Calculated properties

| Compound | Theory | Remark | Optical dielectric constant | ε(0) |
|---|---|---|---|---|
| amorphous La67Hf25Ta8 oxide | r²SCAN+rVV10 | a learned potential made the glass | 4.32 | 26.0 |
| glassy silicon barium boron oxynitride (Si0.56Ba0.34B0.1O1.073N0.358) | r²SCAN+rVV10 | a learned potential made the glass | 2.97 | 9.57 |
| amorphous Ga45In45Zn10 oxide | r²SCAN+rVV10 | a learned potential made the glass | 4.14 | 15.5 |
| glassy Se0.4Ge0.34As0.26 | r²SCAN+rVV10 | a learned potential made the glass | 11.4 | 17.8 |
| amorphous As49Se51 | r²SCAN+rVV10 | a learned potential made the glass | 9.11 | 14.2 |
| glassy Te0.4Se0.34As0.26 | r²SCAN+rVV10 | a learned potential made the glass | 12.5 | 23.3 |
| glassy silicon calcium yttrium oxynitride (Si0.72Ca0.17Y0.11O1.291N0.323) | r²SCAN+rVV10 | a learned potential made the glass | 2.91 | 8.16 |
| glassy silicon calcium oxynitride (Si0.71Ca0.29O0.437N0.849) | r²SCAN+rVV10 | a learned potential made the glass | 3.55 | 10.4 |
| glassy B0.61P0.22Ca0.17O1.64 | r²SCAN+rVV10 | a learned potential made the glass | 2.43 | 6.05 |
| amorphous La2Hf2O7 | r²SCAN+rVV10 | a learned potential made the glass | 4.26 | 25.0 |
| amorphous Y39Si33Al28 oxide | r²SCAN+rVV10 | a learned potential made the glass | 3.06 | 10.4 |
| glassy Si0.53Zn0.18B0.16Al0.13O1.68 | r²SCAN+rVV10 | a learned potential made the glass | 2.36 | 5.30 |
| glassy Zn0.58Sn0.3Ga0.12O1.36 | r²SCAN+rVV10 | a learned potential made the glass | 4.14 | 14.1 |